Computed values

| Crystal | Space group | Functional | R at λ = 450 nm [%] | R at λ = 550 nm [%] | R at λ = 633 nm [%] | R at λ = 650 nm [%] |
|---|---|---|---|---|---|---|
| tetragonal VFe2Pt | P4/mmm | r2SCAN meta-GGA | 63 | 65 | 63 | 63 |
| Remeika phase La3Rh4Sn13 | - | r2SCAN meta-GGA | 55 | 62 | 58 | 59 |
| orthorhombic Nb5Sn | Cmmm | r2SCAN meta-GGA | 51 | 55 | 61 | 61 |
| monoclinic AgNiTe4 | P2/m | r2SCAN+rVV10 | 65 | 70 | 74 | 74 |
| tetragonal NiRh2Zn | P4/mmm | r2SCAN meta-GGA | 62 | 61 | 68 | 69 |
| tetragonal Ga2GeBi | I-42d | r2SCAN+rVV10 | 33 | 31 | 36 | 37 |
| tetragonal Y2RuSi2 | P4/mbm | r2SCAN meta-GGA | 45 | 43 | 43 | 45 |
| hexagonal Sc3Mg3Pd2 | P-62m | r2SCAN meta-GGA | 51 | 61 | 66 | 66 |
| Ba2Pt | P42/mnm | r2SCAN meta-GGA | 17 | 44 | 55 | 57 |
| tetragonal Au2Al2Sn | I4/mmm | r2SCAN meta-GGA | 70 | 75 | 76 | 76 |
| orthorhombic TaNb6W5 | Immm | r2SCAN meta-GGA | 53 | 54 | 57 | 58 |
| CaCoIrB2 | I-4m2 | r2SCAN meta-GGA | 29 | 39 | 42 | 42 |